Q: What does r²SCAN+rVV10 give for Tl2ZrS3 in P21/m (remark: without LO-TO splitting)?
A: The maximum zone-center phonon frequency (no LO-TO splitting) is 324 cm^-1.

Q: What does r2SCAN meta-GGA give for Ga5As3S3 in Pmm2 (remark: signs depend on the cell's orientation)?
A: The clamped-ion electro-optic coefficient r51 is -2.44 pm/V, the clamped-ion electro-optic coefficient r23 is 2.61 pm/V, the clamped-ion electro-optic coefficient r42 is 2.51 pm/V, the clamped-ion electro-optic coefficient r13 is -2.34 pm/V and the clamped-ion electro-optic coefficient r33 is -0.11 pm/V.

Task: estimate the r²SCAN+U result for BaCa2CoF8 in P2/m.
Answer: nearest-neighbour Co–F distance 2.12 angstrom, nearest-neighbour Ca–F distance 2.30 angstrom and nearest-neighbour Ba–F distance 2.52 angstrom

Q: What does r2SCAN meta-GGA give for zincblende magnesium telluride (temperature: 600, carriers: electrons, doping: 19)?
A: The longitudinal elastic constant c_l (input to AMSET) is 61 GPa.

Task: estimate the r2SCAN meta-GGA result for ScCuGa2 in Pnma.
Answer: Re ε_r at 633 nm wavelength 7.4 and imaginary permittivity ε″ at 633 nm 33

Q: What does HSE06 hybrid DFT give for C substituting for Si at the Si(001)/SiO2 interface (dimer-containing model) (impurity sheet density 1.69×10¹⁴ cm⁻²) (remark: energies inside the oxide are probably several eV too high; an idealized interface; this method failed its lab check)?
A: The energy with respect to the main interfacial site when replacing Si in the silicon interior is 0.83 eV, the energy at the substitutional site in the second Si atomic layer relative to the main interface site is 0.00 eV and the substitutional impurity energy on the silicon site in the bulk region of SiO2, referenced to the principal interface site is 5.16 eV.

Task: estimate the r2SCAN meta-GGA result for Pr2Mn2O3Se2 in I4/mmm.
Answer: ab-plane hole mass 1.1 m0 and hole effective mass along [001] 24 m0

Task: estimate the r²SCAN+U+rVV10 result for K2WBr4F2 in C2/m.
Answer: average spin moment per W atom including induced moments 2 μB

Q: What does r2SCAN meta-GGA give for Y2BiO2 in I4/mmm (pressure: 2.5 GPa)?
A: The density of electronic states g(E) within roughly 0.2 eV on either side of the Fermi level is 0.116 states/eV per atom.

Task: estimate the HSE06+SOC result for electrons in barium pentafluoroaluminate in P212121.
Answer: peak thermoelectric power factor per relaxation time at 300 K 2.9 ×10¹⁰ W/(m K² s), peak thermoelectric power factor per relaxation time at 600 K 8.3 ×10¹⁰ W/(m K² s) and peak thermoelectric power factor per relaxation time at 900 K 15 ×10¹⁰ W/(m K² s)

Task: estimate the r2SCAN meta-GGA result for Ti30W7N39 in P-31m.
Answer: formation energy -1.61 eV atom⁻¹

Q: What does vdW-DF3-opt2 give for Co2Al2Si in P-3m1 (+1% strain applied along the [0001] axis)?
A: The V/N is 12.8 Å³/atom.

Q: What does r²SCAN+U give for KCe(CO3)2 in C2/c?
A: The V_zz(K) is -0.73 ×10²¹ V/m², the η_Q(K) is 0.42, the size of the K NMR quadrupolar coupling C_Q is 1.06 MHz, the highest ν_NQR(K) is 0.546 MHz, the V_zz(C) is 2.95 ×10²¹ V/m² and the η_Q(C) is 0.24.

Q: What does r2SCAN meta-GGA give for ScMnP in P-62m?
A: The density of electronic states at ε_F is 0.32 per eV per atom.

Q: What does r2SCAN meta-GGA give for SrCaN in R3m (spin-orbit: if heavy)?
A: The r2SCAN resistivity of a square wire of width 8 nm at 300 K, including any spin-orbit correction is 26.8 μΩ·cm and the phonon-limited mass resistivity at 300 K is 28.5 μΩ cm g/cm³.

Q: What does r2SCAN meta-GGA give for the (101) surface of orthorhombic LaScO3 in Pnma?
A: The surface energy is 1.42 J m-2.

Q: What does r²SCAN+rVV10 give for Sr4PSe2Br in P2/m?
A: The electron band mass is 0.41 m0.

Task: estimate the DFT-LDA result for HfSi3C4 in Amm2.
Answer: electron band mass 0.44 m0

Task: estimate the r2SCAN meta-GGA result for CeAc2UO8 in P2/m.
Answer: formation energy -3.60 eV atom⁻¹

Q: What does r2SCAN meta-GGA give for Mo3Si4 in I4/mmm?
A: The magnetic moment per atom is 0.00 μB/atom.

Task: estimate the r2SCAN meta-GGA result for K3NpO4(O2) in P21/c (T = 300 K).
Answer: heat-carrier mean free path (median) 7.1 nm, median speed of heat-carrying phonons 2.1 km/s and κ-weighted median phonon relaxation time 3.7 ps

Q: What does r2SCAN meta-GGA give for Mn3B4 in Immm?
A: The pressure coefficient of the highest-frequency mode is 5.0 cm-1/GPa, the Grüneisen constant of the highest-frequency vibration is 1.36, the min. Grüneisen γ (modes ≥ 50 cm-1) is 1.04 and the modulus of volume elasticity is 238 GPa.

Task: estimate the r2SCAN meta-GGA result for Nb3Fe8Al in P3m1.
Answer: single-crystal elastic constant C11 290 GPa, single-crystal elastic constant C12 100 GPa, single-crystal elastic constant C13 91.9 GPa, single-crystal elastic constant C33 308 GPa, single-crystal elastic constant C44 71.2 GPa and single-crystal elastic constant C14 0.1 GPa

Q: What does r2SCAN meta-GGA give for the (10-12) facet of ErCuGe in P63mc (terminated by half a plane of Cu, with Ge beneath)?
A: The electron work function is 4.12 eV.